DFT results

| formula | space group | case | experiment | method | remark | result |
|---|---|---|---|---|---|---|
| Mn₅Si₃ | P6₃/mcm | -0.5% (0001) biaxial strain | - | DFT-r2SCAN | - | εzz (z normal to the (0001) plane) 0.307 % |
| SmMoO₄Cl | C2/m | - | - | DFT-r2SCAN | - | Cl 3p electron count per atom (filled states) 5.5; centre of gravity of the occupied Cl 3p states with respect to the top of the valence band -0.94 eV |
| Ba₂In₂Si₃O₁₀S | Pca2₁ | - | Ba2In2Si3O10S (orthorhombic): band gap 4.64 eV | DFT-r2SCAN | - | r2SCAN gap without SOC 3.65 eV |
| AlMoO₄ | Cmmm | - | - | r²SCAN+U | - | enthalpy of formation -2.55 eV per atom |
| Hf (0001)/anti-CdI2-structured Ta₂C (011̄1) interface | - | - | - | r²SCAN+rVV10 | - | work of separation 4.24 J/m²; work of adhesion Wad (at most 2γ_metal) 4.24 J/m²; contact angle 17 deg; separation between the metal and substrate slabs 2.28 Å |
| LiPd₂Ni₉ | P3̄m1 | - | - | DFT-r2SCAN | - | lowest ω_opt(Γ) (< 0 if imaginary) 104.9 cm⁻¹ |
| Cs₂CrH₅ | P4/mmm | - | - | DFT-r2SCAN | - | conduction-band effective mass 1.10 m₀ |
| Mn₂O₃F | Cmcm | - | - | r²SCAN+U | - | Curie point 128 K; molecular-field ordering temperature 170 K; ΘCW 169 K; spin wave (SW) bandwidth WSW 38 meV; spin-wave stiffness 48 meV Å²; exchange stiffness parameter 2.3 pJ/m |
| Tl₄MgU₃Te₈ | R3̄m | - | - | r²SCAN+rVV10 | - | average Bader volume per Tl atom 32.3 Å³; average Bader volume per Mg atom 7.3 Å³; average Bader volume per U atom 23.9 Å³; average Bader volume per Te atom 43.0 Å³ |
| In₂Ga₃P₃Te₃ | Pmm2 | - | - | MACE-MPA-0 (machine-learned potential) | - | bulk modulus 46 GPa |
| CuTa₂F₁₂ | P1̄ | - | - | r²SCAN+rVV10 shifted to the HSE06 gap | - | photon energy hν at the 1 per micron onset of direct absorption 7.62 eV; calculated absorption onset relative to the band gap 2.64 eV; photon energy hν at the 10 per micron onset of direct absorption 8.14 eV; α_dir(589 nm) 0.00 per μm; ideal solar cell efficiency for a 0.5 μm thick absorber with direct absorption only 0.0 % |
| C2H2N4O12 | P21/c | - | - | r²SCAN+rVV10 | - | O 2p electron count per atom (filled states) 4.3; centre of gravity of the occupied O 2p states with respect to the top of the valence band -3.01 eV |
| C3H5N9 | P-1 | -1% biaxial strain in the (001) plane | - | HSE06+BSE | - | binding energy of the lowest zero-momentum exciton 1.563 eV; optical gap (lowest bright exciton) 3.659 eV; n at 589 nm including e–h interaction 1.780 |
| RbMn(SO₄)₂ | C2/m | - | - | r²SCAN with spin–orbit coupling | - | magnetocrystalline anisotropy energy per unit volume 0.65 MJ/m³; magnetocrystalline anisotropy (MCA) 0.72 meV per magnetic atom |
| SrPdAs | P6₃/mmc | - | - | optB88-vdW | - | lowest ω_opt(Γ) (< 0 if imaginary) 61.24 cm⁻¹ |
| CuPdTe₃ | P2₁/m | - | - | r²SCAN+rVV10 | - | free-carrier plasma energy without interband screening 2.77 eV; lowest bare plasma energy over all polarisations 1.75 eV; lowest plasmon frequency 16.91 eV; −ε1/ε2 at 633 nm 0.55; solar absorptance αs (opaque) 36 %; visible transmittance T_vis at a film thickness of 10 nm 26 % |
| K₂NaNiF₆ | I4/mmm | - | - | r²SCAN+U and HSE06 | - | ωLO,max 685 cm⁻¹ |
| W₄Pd | Fmmm | - | - | DFT (LDA) | - | calculated band gap Eg 0.00 eV |
| CrFeCoNi | Pm | - | - | DFT-r2SCAN | - | ρλ along the worst axis 17.9 ×10⁻¹⁶ Ω m²; transport spin polarization 60 % |
| NiCu₈ | I4/mmm | - | - | DFT-r2SCAN | metallic, and in good metals electrons carry most of the heat | K/G 2.73; P-wave velocity VP 5.25 km/s; transverse elastic wave velocity vt 2.60 km/s; average speed of sound 2.92 km/s; T_Debye 388 K; lower limit of lattice thermal conductivity 1.2 W/m·K |
| LiPb₂BrCl₄ | C2/m | - | - | r²SCAN+rVV10 | - | electron effective mass mn* (density of states) 0.42 m₀; CB effective density of states at 300 K 6.9e+18 cm⁻³; energy offset of the second conduction band from the first 0.45 eV; effective mass of holes 1.1 m₀; hole density-of-states effective mass 1.1 m₀; effective density of states in the valence band at 300 K 2.9e+19 cm⁻³ |
| MnZnSnO₄ | Imma | substitutional Sb impurity at the Sn site, substitution level 1/4 | - | DFT-r2SCAN | - | N(E) within ~0.4 eV of EF 0.226 states/eV per atom; cell spin magnetic moment 0.005 Bohr magnetons; max. atomic spin moment ms 4.319 Bohr magnetons |
| PtCu₁₅Au₄ | P4/mmm | - | - | DFT-r2SCAN | - | shortest Cu–Cu distance 2.59 Å; NN Pt–Cu separation 2.59 Å; NN Cu–Au separation 2.64 Å |
| ordered ScMg₁.₅Zn₁.₅ | R3m | - | - | DFT-r2SCAN | - | volume 18.5 Å^3/atom |
| SnO₂-ZnO-In₂O₃-Ga₂O₃ glass (molar ratio 60.4:21.3:10.1:8.3) | - | - | - | r²SCAN+rVV10 | a learned potential made the glass | electronic contribution to the dielectric constant 4.26; static dielectric constant 14.9 |
| LiCa3OsO6 | R-3c | - | - | DFT-r2SCAN | - | K/G 1.80; P-wave velocity VP 6.14 km/s; transverse elastic wave velocity vt 3.46 km/s; average speed of sound 3.85 km/s; T_Debye 500 K; lower limit of lattice thermal conductivity 1.4 W/m·K |
| In7PAs2Sb4 | R3m | - | - | DFT-PBEsol | - | volume 31.4 Å^3/atom |
| Y₂Ge₃ | P4/mbm | - | - | DFT-r2SCAN | - | Y 4d contribution to N(EF) in states per eV per Y atom 0.41; Ge 4s contribution to N(EF) in states per eV per Ge atom 0.045; Ge 4p contribution to N(EF) in states per eV per Ge atom 0.21 |
| Rh2S3 | Pbcn | - | - | DFT-r2SCAN | - | conduction-band Fröhlich electron–phonon coupling constant 0.084; electron polaron binding energy 2.5 meV; hole Fröhlich parameter αh 0.063; E_bind of the hole polaron 1.8 meV; hole effective mass including the polaron correction 0.68 m₀ |
| ordered HgGe₀.₅Si₀.₅As₂ | I4̄ | Si on the Ge site, growth conditions giving the lowest defect formation energy | - | r²SCAN+rVV10 with HSE06 band edges | - | formation energy at the VBM for charge state 0 -0.02 eV |
| Ta₆C₅ | P3₁12 | - | - | DFT-r2SCAN | - | volume 12.0 Å^3/atom |
| Gd5Y11O24 | P1 | (001) surface, ending in O over YO, O and Y2O, from the bulk band edges | - | DFT-r2SCAN | - | conduction band minimum below the vacuum level 0.81 eV |